Calculated properties

Compound & Symmetry & System & Theory & Remark & Result \\
\hline
Sr2CoInO5 & Cmc2_1, orthorhombic & - & r2SCAN+U & - & mean Bader charge (Sr) 1.59 e; mean Bader charge (Co) 1.59 e; mean Bader charge (In) 1.85 e; mean Bader charge (O) -1.33 e \\
pyrochlore Lu2Ge2O7 & Fd-3m, cubic & - & r²SCAN & - & shear modulus 131 GPa; Young's modulus 329 GPa; Poisson ratio 0.26; density 8.53 g/cm³; hydrostatic bulk modulus 226 GPa; universal anisotropy index 0.04 \\
ZnP4 & P41212 & - & r2SCAN+SOC & The undoped crystal's own electrons and holes change the coefficient by 10 μV/K or more up to 10¹⁸ per cm³ at 900 K, and the second set's often at heavier doping and lower temperature too. Those values hang on the gap, and on giving electrons and holes the same relaxation time. r2SCAN usually makes a gap too narrow. HSE06 gives these bands a gap of 1.55 eV & undoped Seebeck coefficient (a, 600 K) 8 μV/K; undoped Seebeck coefficient (a, 900 K) -53 μV/K; undoped Seebeck coefficient (c, 600 K) 578 μV/K; undoped Seebeck coefficient (c, 900 K) 422 μV/K \\
Ga3Al2P4Sb & R3m, rhombohedral & -1.5% biaxial strain in the (11-20) plane & r²SCAN & - & volume 21 Å³/atom \\
MgHgS2 & R3m, rhombohedral & - & r²SCAN & signs depend on the cell's orientation & second-harmonic coefficient (d22) 29.0 pm/V; second-harmonic coefficient (d33) -21.5 pm/V; second-harmonic coefficient (d31) 3.48 pm/V \\
amorphous Ge25Se48Te27 & - & - & r2SCAN+rVV10 & a learned potential made the glass & static dielectric constant 14.2 \\
SrPt3Zn2 & P6/mmm & - & r²SCAN & - & permittivity at 633 nm (ε1) -1.1; permittivity at 633 nm (ε2) 20 \\
Cs2KYbBr6 & Fm-3m, cubic & - & r2SCAN+rVV10 & - & field gradient Vzz (Cs) -0.138 ×10²¹ V/m²; field gradient's asymmetry (Cs) 0.00; quadrupole coupling size (Cs) 0.011 MHz; highest NQR line (Cs) 0.002 MHz; field gradient Vzz (K) 0.014 ×10²¹ V/m²; field gradient's asymmetry (K) 0.00 \\
BiCo2GaS6 & P2_1/m, monoclinic & - & r²SCAN & - & volume 19 Å³/atom \\
Ba5Sn2 & Ibam & - & r²SCAN & - & states at the Fermi level 0.17 per eV per atom \\
TlGaSTe & P3m1, trigonal & - & LDA (VWN) & - & density of states within about 0.2 eV of the Fermi level 0.117 states/eV per atom \\
HfTeS & P3m1, trigonal & - & r2SCAN+rVV10 & - & field gradient Vzz (S) -0.15 ×10²¹ V/m²; field gradient's asymmetry (S) 0.00; quadrupole coupling size (S) 0.250 MHz; highest NQR line (S) 0.125 MHz \\